DFT results

Pb9(ClO4)2F16 in R-3; r2SCAN+rVV10; electron mass (in the ab plane): 2.7 m_e; electron mass (along c): 4.5 m_e
Rb2MnFeBr6 in C2/m; r2SCAN+U+rVV10; electron mass (at 7° from the normal to the ab plane): 0.78 m_e; electron mass (along b): 0.80 m_e; electron mass (at 7° from a): 0.93 m_e
NH4HF2 in Pmna; r2SCAN+rVV10; electron mass (along c): 0.55 m_e; electron mass (along a): 0.56 m_e; electron mass (along b): 0.58 m_e
Dy3CuSiS7 in P63; r2SCAN; electron mass (in the ab plane): 0.88 m_e; electron mass (along c): 0.70 m_e
CsBaMnS4 in P21/m; r2SCAN+rVV10; electron mass (at 8° from a): 0.94 m_e; electron mass (along b): 1.0 m_e; electron mass (at 8° from the normal to the ab plane): 6.9 m_e
ErPS4 in I41/acd; r2SCAN; electron mass (in the ab plane): 1.8 m_e; electron mass (along c): 1.4 m_e
FrLuO2 in P63/mmc; r2SCAN; electron mass (in the ab plane): 0.32 m_e; electron mass (along c): 0.81 m_e
Na2ZnGe2S6 in Cc; r2SCAN; electron mass (along b): 0.45 m_e; electron mass (at 8° from a): 0.74 m_e; electron mass (at 8° from the normal to the ab plane): 2.3 m_e